At the r2SCAN+rVV10 level, glassy Al0.74Hf0.26O1.63 (remark: a learned potential made the glass) shows an electronic dielectric constant of 3.30 and a static relative permittivity of 11.4. At the DFT-r2SCAN level, Y6BS5 [C2/m] shows a shortest Y–B distance of 2.59 angstrom and a shortest Y–S distance of 2.76 angstrom. According to r2SCAN+rVV10, C12H17KO [P2_1] (remark: elastically unstable) has a C11 of 11.8 GPa, a C12 of 8.4 GPa, a C13 of 4.6 GPa, a C22 of 16.7 GPa, a C23 of 1.6 GPa and a C33 of 19.3 GPa. According to r2SCAN+rVV10, BaZnInBi2 [C2/m] has a nearest-neighbour spacing d(Zn–Zn) of 2.56 angstrom, a shortest Zn–Bi distance of 2.86 angstrom, a shortest In–Bi distance of 3.03 angstrom and a shortest Ba–Bi distance of 3.57 angstrom. According to DFT-r2SCAN, RhPt6Au [P4/mmm] has a volume dependence of the magnetic moment, ∂ln m/∂ln V of 1.79 and a modulus of hydrostatic compression of 246 GPa. According to DFT-r2SCAN, 4H-ZnS [P63mc] has a computed min. direct gap of 2.74 eV. As measured, ZnS (P63mc) has a band gap of 3.85 eV (4H). At the r2SCAN+rVV10 with HSE06 band edges level, H vacancy in C8H8O2 [P21/c] (site 4e at 0.39 0.67 0.68, in equilibrium with the phases into which the crystal would decompose) shows a ΔEf(q = +1) with the Fermi energy at the VBM of 0.54 eV, a ΔEf(q = 0) with the Fermi energy at the VBM of 1.78 eV and a ΔEf(q = -1) with the Fermi energy at the VBM of 3.69 eV. According to DFT-r2SCAN, Cs4KZn3F12 [Im-3m] has an average Bader volume per Cs atom of 30.3 Å³, an average Bader volume per K atom of 16.8 Å³, an average Bader volume per Zn atom of 8.7 Å³ and an average Bader volume per F atom of 14.0 Å³. According to DFT (LDA), MgZn2SSe2 [I-4m2] has an average electron effective mass of 0.14 m_e. At the optB86b-vdW level, the (11-20) facet of CdSnAsSb [R3m] (8.9 Å film) shows a surface ionization potential (IP) of 4.9 eV. According to DFT-r2SCAN, Sc2AuN [Cmcm] has a N(EF) including spin-orbit coupling of 0.54 per eV per atom. According to vdW-DF3-opt2, Y2In2Se5S [Cm] has a computed energy gap of 0.4 eV. According to DFT-r2SCAN, Ta6NiRh5 [Immm] has a shortest Ta–Rh distance of 2.72 angstrom and a shortest Ta–Ni distance of 2.75 angstrom. At the vdW-DF3-opt1 level, Ga3Al2P4Sb [Cm] shows a computed energy gap of 0.8 eV. At the DFT-r2SCAN level, Sc5CrRu6 [Immm] shows a C11 of 248 GPa, a C12 of 94.5 GPa, a C13 of 133 GPa, a C22 of 285 GPa, a C23 of 98.4 GPa and a C33 of 246 GPa. According to DFT-HSE06, Li2CeYSe4 [P2/m] has a computed energy gap of 2.4 eV. At the MN12-SX level, Zr5AlC2 [P-6m2] shows a DOS within ~0.2 eV of EF of 0.273 states/eV per atom. At the DFT-HSE06 level, O on As's site next to Se on As's site in zinc-blende GaAs [F-43m] (remark: shallow levels aren't counted) shows a highest thermodynamically stable charge state of 2 e. At the CHGNet 0.3.0 (machine-learned potential) level, T′-La2CuO4 [I4/mmm] (-2.25% biaxial strain in the (100) plane) shows an E_strained − E_unstrained of 6.487 meV/atom and an average in-plane normal stress (+ tensile, − compressive) of -3.295 GPa. According to r2SCAN+SOC, holes in stannite Cu2CdSnS4 (remark: The undoped crystal's own electrons and holes change the coefficient by 10 μV/K or more up to 10¹⁸ per cm³ at 300 K, up to 10¹⁹ at 600 K and up to 10²⁰ at 900 K, and the second set's often at heavier doping and lower temperature too. Those values, of which some even have their sign reversed, hang on the gap, and on giving electrons and holes the same relaxation time. r2SCAN usually makes a gap too narrow. HSE06 gives these bands a gap of 1.07 eV) has a 600 K Seebeck coefficient when doped to 1e+18 carriers per cubic centimeter of -107 μV/K, a 600 K Seebeck coefficient when doped to 1e+19 carriers per cubic centimeter of 362 μV/K, a 600 K Seebeck coefficient when doped to 1e+20 carriers per cubic centimeter of 305 μV/K and a 600 K Seebeck coefficient when doped to 1e+21 carriers per cubic centimeter of 134 μV/K. According to DFT-r2SCAN, RhPt5 [P4/mmm] (+1.5% biaxial strain in the (001) plane) has an atomic volume of 15 A^3/atom. According to r2SCAN with HSE06 band edges, a substitutional magnesium impurity at the aluminum site in ordered Ga0.25Al0.75P [P-43m] (in the growth that favours it most) (remark: further charges may be stable) has a ΔEf(q = +1) with the Fermi energy at the VBM of 2.50 eV and a ΔEf(q = -1) with the Fermi energy at the VBM of 1.86 eV. At the rVV10 level, a substitutional gallium impurity at the manganese site in MnTe2 [P-3m1] (1 in 9) shows a substitutional energy of 0.3 eV. At the r2SCAN+rVV10 level, KNa5I6 [C2/m] shows a shortest Na–I distance of 3.12 angstrom and a shortest K–I distance of 3.38 angstrom.